Simulation summary

r2SCAN0 run on sodium actinium fluoride (NaAcF4) (P3, trigonal) finished: conventional cell volume (Z = 3) = 265.7 Å³
rVV10 run on CoCl3 (C2/m) finished: volume of the unit cell = 326.5 Å³, number of atoms in the cell = 16
WC run on barium bismuth niobium oxide (Ba2BiNbO6) (P4/mmm, tetragonal) finished: unit cell volume = 157.4 Å³, number of formula units Z = 1, volume per atom = 15.74 Å³
PET-OMAD-S (machine-learned potential) run on Ga3PAs2 (I-4m2, tetragonal) finished: volume of the unit cell (12 atoms) = 261.6 Å³
MACE-MPA-0 (machine-learned potential) run on intermetallic ScZrZn2 (Fm-3m, cubic) finished: unit cell volume = 295.1 Å³, number of atoms in the cell = 16
PBEsol run on titanium vanadium silicide (TiV2Si6) (C222, orthorhombic) finished: unit cell volume (Z = 2) = 231.8 Å³
HSE06 run on sodium cadmium selenide (Na2CdSe2) (C2/m, monoclinic) finished: unit cell volume (20 atoms) = 533.0 Å³, volume per atom = 26.65 Å³
PBEsol run on CrB-type CaSi (Cmcm) finished: volume of the conventional unit cell = 184.6 Å³, number of formula units Z = 4, volume per atom = 23.07 Å³
PBEsol run on PbMnPAs (P3m1, trigonal) finished: conventional cell volume (4 atoms) = 80.85 Å³
PBE run on intermetallic SrLi2Ga (R-3m, rhombohedral) finished: unit-cell volume (hexagonal axes, 12 atoms) = 293.8 Å³
r2SCAN+rVV10 run on BaZnGe2Se6 (P1, triclinic) finished: volume of the conventional unit cell = 264.2 Å³, number of formula units Z = 1
PET-OMAD-S+D3(BJ) (machine-learned potential) run on barium zirconium sulfide (Ba6ZrS8) (Fm-3m, cubic) finished: unit-cell volume (Z = 4) = 1853 Å³